First-principles data

Formula, Space group, System, Functional, Surface G₀W₀ ionization energy (IE) of the lowest-energy facet [eV], Surface electron affinity from one-shot GW [eV]
mercury zinc selenide (HgZn₂Se₃), Cc, (010) facet, band alignment in G0W0 (on r²SCAN's bands), 6.64, 5.09